First-principles data

Calculations on Gd11 O24 Y5 (#5) with r2SCAN yield a total magnetic moment per atom of 0.17 μB per atom. Calculations on MnN2Se2 (P-3m1) (+1.5% biaxial strain in the (0001) plane) with vdW-DF2 yield a total magnetic moment per atom of 0.58 μB per atom.